Simulation summary

- La₂NdTe₆Tl₃ (C2/m, monoclinic): DFT-HSE06 (remark: 4f levels left out) computed band gap 1.20 eV
- ordered GaSb₀.₅P₀.₅ (I4̄2d, tetragonal), n-type carriers: r²SCAN+SOC highest power factor over relaxation time (with a coefficient of at least 100 microvolt per K, 600 K) 70 ×10¹⁰ W/(m K² s)
- ScRhSn2 (Cmcm), 119Sn Mössbauer spectrum: DFT-r2SCAN isomer shift against CaSnO3 or SnO2 (Sn) 1.74 mm/s, quadrupole splitting (Sn) -1.18 mm/s, field gradient Vzz (Sn) 13.5 ×10²¹ V/m², field gradient's asymmetry (Sn) 0.58
- GeLi₂S₄Zn (I4̄2m, tetragonal): DFT-HSE06 computed band gap 3.41 eV [expt.: GeLi2S4Zn (β, monoclinic, Pc): band gap = 3.49 eV]
- AgF₆KTi (P312, trigonal): DFT-r2SCAN energy above hull 31 meV/atom, cohesive energy 4.56 eV/atom, density 3.31 g/cm³
- SnTaV₂ (Cmcm, orthorhombic), cell parameters taken from Ti₂TaSn: DFT-PBEsol (remark: without LO-TO splitting) top optical phonon 250 cm⁻¹
- Ag₃Au₂Cu (P1̄, triclinic): DFT-r2SCAN plasma frequency 7.41 eV, rms Fermi velocity 11.5 ×10⁵ m/s, resistivity times mean free path 10.7 ×10⁻¹⁶ Ω m², lowest plasma frequency 7.03 eV, highest plasma frequency 7.77 eV, resistivity times mean free path along best axis 9.80 ×10⁻¹⁶ Ω m²
- Ge₃Y (I4/mmm, tetragonal): DFT-r2SCAN computed band gap 0.00 eV
- CdZn2S3 (I-4m2), +2.25% biaxial strain in the (001) plane: SCAN hole mass (harmonic mean over directions) 0.396 m_e
- BGa₂InN₄ (R3m, rhombohedral): DFT-r2SCAN (remark: doubtful: two programs disagree under PBEsol) energy of formation -0.27 eV per atom
- BaGeNaO₆Ta (F4̄3m, cubic): DFT-r2SCAN net moment 0.00 μB per atom
- Pb₃Se₂Te₂Zn (R3m, rhombohedral): DFT-r2SCAN hole mass (harmonic mean over directions) 0.696 m_e
- AgPt₇Y₆ (R3̄, rhombohedral), (022̄1)-oriented surface: DFT-r2SCAN work function 3.37 eV
- Br₆Na₃Sm (R3̄, rhombohedral): DFT-HSE06 (remark: 4f levels left out) computed band gap 5.58 eV
- F₅NaNb (C2/c, monoclinic): DFT-HSE06 sizes of the largest moments within atomic spheres (Nb) 0.46 μB
- GaInO₄Zn (P2/m, monoclinic), v_Zn-Al_Zn pair, long-range-ordered alloy: DFT-HSE06 (remark: the host may rearrange around Al_Zn–v_Zn(+2); a lower state of Al_Zn–v_Zn(+2) may be missing) metastable transition level above valence band (+2/+1) 1.01 eV, metastable transition level below conduction band (+2/+1) 1.97 eV